Calculated properties

According to r2SCAN+rVV10 with HSE06 band edges, the Bi2Te2S(0001)/Sb2Te2Se(0001) interface has a VBM of Bi2Te2S relative to Sb2Te2Se of -0.532 eV and a CBM of Bi2Te2S relative to Sb2Te2Se of -0.505 eV. At the r2SCAN+rVV10 with HSE06 band edges level, Pmc21 ScAlN2(110) [wurtzite (10-10)] on I-42d CuAlTe2(110) shows a VBM of ScAlN2 relative to CuAlTe2 of -1.75 eV and a CBM of ScAlN2 relative to CuAlTe2 of 0.347 eV. At the r2SCAN+rVV10 with HSE06 band edges level, the TlErS2(0001)/TiO2(101) [I41/amd] interface (remark: 4f levels left out) shows a VBM of TlErS2 relative to TiO2 of 3.64 eV and a CBM of TlErS2 relative to TiO2 of 1.86 eV. At the r2SCAN+rVV10 with HSE06 band edges level, the MoSe2(0001)/SeO2(100) interface shows a VBM of MoSe2 relative to SeO2 of 3.95 eV and a CBM of MoSe2 relative to SeO2 of 0.331 eV. At the r2SCAN+rVV10 with HSE06 band edges level, the KHoS2(10-11)/Si(100) interface (remark: 4f levels left out) shows a VBM of KHoS2 relative to Si of -1.84 eV. According to r2SCAN+rVV10 with HSE06 band edges, the HfS2(0001)/MgCN2(01-12) interface has a VBM of HfS2 relative to MgCN2 of -0.99 eV and a CBM of HfS2 relative to MgCN2 of -4.17 eV. At the r2SCAN+rVV10 with HSE06 band edges level, the BAsO4(100)/Ca4Sb2O(001) interface shows a VBM of BAsO4 relative to Ca4Sb2O of -6.58 eV and a CBM of BAsO4 relative to Ca4Sb2O of -1.20 eV. According to r2SCAN+rVV10 with HSE06 band edges, Fm-3m CrN(100) on I41/amd NbBO4(100) has a VBM of CrN relative to NbBO4 of 2.74 eV and a CBM of CrN relative to NbBO4 of 0.0598 eV.